Computed values

At the DFT (r2SCAN) level, tetragonal Sr2MnPt3Ga4 (space group P-4m2, No. 115) shows a Mn 3d PDOS per atom integrated over occupied states of 5.5, a mean energy of the filled manganese 3d states measured from the Fermi level of -3.27 eV, a Pt 5d PDOS per atom integrated over occupied states of 9.1, a mean energy of the filled platinum 5d states measured from the Fermi level of -3.50 eV, a Ga 4s PDOS per atom integrated over occupied states of 1.4 and a mean energy of the filled gallium 4s states measured from the Fermi level of -6.55 eV.